FeOCl-type titanium nitride bromide, S_N by r²SCAN+rVV10 with HSE06 band edges (remark: further charges may be stable) => donor ionization energy (+/0) 0.01 eV
Pd5Au4Ag2 (P-1), Cu substituting for Ag, 1 in 6 by r2SCAN => lattice parameter a 4.898 Å, b lattice parameter 4.927 Å, lattice parameter c 7.473 Å, average bond length at the dopant site (12 nearest neighbors) 2.797 Å, volume change per atom -0.929 %
Mg5In4Bi (P4/mmm) by r2SCAN => bismuth 6p occupation number per atom 4.1, bismuth 6p band centre (filled states only, Fermi level at zero) -3.09 eV
IrO2F (No. 9), T = 600 K by r2SCAN => cubic force at classical thermal amplitudes (% of harmonic) 22, four-phonon scattering as a percentage of all scattering of heat-carrying phonons 8, percentage of lattice thermal conductivity from wave-like tunnelling 3
MgCrBO4 (No. 62) by r²SCAN+U => vibrational Helmholtz energy A_vib at 50 K 96 meV atom⁻¹, vibrational Helmholtz energy A_vib at 100 K 96 meV atom⁻¹, vibrational Helmholtz energy A_vib at 200 K 92 meV atom⁻¹, vibrational Helmholtz energy A_vib at 298 K 84 meV atom⁻¹, vibrational Helmholtz energy A_vib at 600 K 27 meV atom⁻¹, vibrational Helmholtz energy A_vib at 1000 K -100 meV atom⁻¹
SrBiO3 (P21/c) by r2SCAN => stiffness matrix element C11 185 GPa, stiffness matrix element C12 101 GPa, stiffness matrix element C13 75.8 GPa, stiffness matrix element C22 205 GPa, stiffness matrix element C23 74.2 GPa, stiffness matrix element C33 203 GPa
C12H12Cl4N2Pd (No. 2) by HSE06 => theoretical band gap E_g 2.34 eV
Cc Ga2Se3(010) on F-43m BP(110) by r²SCAN+rVV10 => work of separation 0.85 J m-2, smallest cross-interface atomic separation 2.05 Å, interface dipole (ID) -1.05 eV
RuPdNi2B2 (No. 42), (010)-plane biaxial strain: -2.4% by r2SCAN => maximum first-shell bond length around palladium 2.797 Å, perpendicular strain ε_⊥ along the (010) normal 2.196 %
Mg3H4O (No. 63) by r²SCAN+rVV10 => magnetic moment per atom 0.00 μB/atom
baddeleyite (zirconia), (Nb_Zr–Si_Zr) defect complex by PBE0 (remark: some electrons of Nb_Zr–Si_Zr(-2) may be the host's own) => ε(−/2−) − E_v 5.17 eV, ε(2−/3−) − E_v 5.42 eV
TaMoPt2 (No. 65) by r2SCAN (remark: doubtful) => bulk resistivity at room temperature 25.6 uOhm cm
a-Ta–O (28.6 at.% Ta and 71.4 at.% O), Pt_Ta, average over sites by HSE06 (remark: this method missed its lab check; a learned potential made the glass) => vertical charge transition level above the VBM, charge 0 to -1 2.93 eV, vertical (Franck–Condon) 0 → -1 transition level below the CBM 1.95 eV, vertical charge transition level above the VBM, charge -1 to 0 0.53 eV, vertical (Franck–Condon) -1 → 0 transition level below the CBM 4.35 eV, vertical charge transition level above the VBM, charge -2 to -1 1.04 eV, vertical (Franck–Condon) -2 → -1 transition level below the CBM 3.84 eV
BaHfP2O8 (P-3m1) by PBEsol => median optical transition energy 10.66 eV
Ca2ScMgO (No. 123) by r2SCAN => real dielectric function ε_1(633 nm) -1.1, imaginary relative permittivity (2nk) at 633 nm 9.4
osmium tetrachloride (No. 65), (001)-plane biaxial strain: +2% by r²SCAN+D3(BJ) => V/N 24.4 A^3/atom